formula  symmetry  method  remark  result
B3Ba3ClO9Pb2  C2221  r²SCAN  signs depend on the cell's orientation  ions' part of the Pockels coefficient (r52) -0.66 pm/V; ions' part of the Pockels coefficient (r41) 0.76 pm/V; ions' part of the Pockels coefficient (r63) 0.10 pm/V
CaO6PtTe  P312  r²SCAN  signs depend on the cell's orientation  ions' part of the Pockels coefficient (r22) -0.12 pm/V; ions' part of the Pockels coefficient (r41) -0.09 pm/V
La2Ti2O7  P21  r²SCAN  signs depend on the cell's orientation  ions' part of the Pockels coefficient (r22) -19.6 pm/V; ions' part of the Pockels coefficient (r61) -14.1 pm/V; ions' part of the Pockels coefficient (r12) -5.39 pm/V; ions' part of the Pockels coefficient (r32) -2.28 pm/V; ions' part of the Pockels coefficient (r52) -0.66 pm/V; ions' part of the Pockels coefficient (r63) -0.61 pm/V
defect chalcopyrite Ga2Te4Zn  -  r²SCAN and r²SCAN+rVV10  signs depend on the cell's orientation  ions' part of the Pockels coefficient (r41) -0.12 pm/V; ions' part of the Pockels coefficient (r63) -0.02 pm/V; ions' part of the Pockels coefficient (r51) 0.25 pm/V; ions' part of the Pockels coefficient (r13) 0.10 pm/V
Ba5OSe4  I4  r²SCAN and r²SCAN+rVV10  signs depend on the cell's orientation  ions' part of the Pockels coefficient (r51) 6.95 pm/V; ions' part of the Pockels coefficient (r33) -0.43 pm/V; ions' part of the Pockels coefficient (r13) 0.72 pm/V; ions' part of the Pockels coefficient (r41) -0.40 pm/V
Tl3SbS3  R3m  r²SCAN and r²SCAN+rVV10  signs depend on the cell's orientation  ions' part of the Pockels coefficient (r51) 1.46 pm/V; ions' part of the Pockels coefficient (r33) 0.22 pm/V; ions' part of the Pockels coefficient (r13) 0.85 pm/V; ions' part of the Pockels coefficient (r22) -0.05 pm/V
Se2Zr  P63mc  r²SCAN and r²SCAN+rVV10  signs depend on the cell's orientation  ions' part of the Pockels coefficient (r33) 0.17 pm/V; ions' part of the Pockels coefficient (r51) -1.64 pm/V; ions' part of the Pockels coefficient (r13) 0.06 pm/V
ClHOSr  P63mc  r²SCAN  signs depend on the cell's orientation  ions' part of the Pockels coefficient (r33) -2.07 pm/V; ions' part of the Pockels coefficient (r13) 0.58 pm/V; ions' part of the Pockels coefficient (r51) 0.33 pm/V